First-principles data

| crystal | space group | functional | minimum optical phonon frequency at q = 0 (r2SCAN, imaginary given as negative) [1/cm] | highest optical phonon frequency at the Gamma point calculated with r2SCAN without LO/TO splitting [1/cm] | minimum r2SCAN phonon frequency at cell-doubling zone-boundary points (negative if imaginary) [1/cm] | most negative vibrational frequency with the r2SCAN meta-GGA (0 if all frequencies are real) [1/cm] | r²SCAN maximum phonon frequency ω_max [1/cm] | mode-averaged phonon frequency ω_avg from the r2SCAN meta-GGA [1/cm] |
|---|---|---|---|---|---|---|---|---|
| rubidium lanthanum cadmium telluride (RbLaCdTe₃) | Cmcm | r²SCAN+rVV10, harmonic | 21 | 161 | 1 | 0 | 168 | 89 |
| Pd6Ag5Zn | P4/mmm | r²SCAN, harmonic | 37 | 222 | 19 | 0 | 232 | 131 |